LiPdGaF6 (P-31c, #163), absolute temperature 300 K; r2SCAN; median free path (heat carriers): 37 nm; median speed (heat carriers): 2.8 km/s; median lifetime (heat carriers): 11 ps